Simulation summary

Ca2RuZn3 [R-3m] by DFT (r2SCAN) -> ρλ along the worst axis 23.3 ×10⁻¹⁶ Ω m²